DFT results

Al$_2$HgMg$_4$Te$_4$Se$_4$ [I-4m2, no. 119] | an estimate of the branch point (r2SCAN+rVV10) | E$_{BP}$ − E$_{VBM}$ 0.96 eV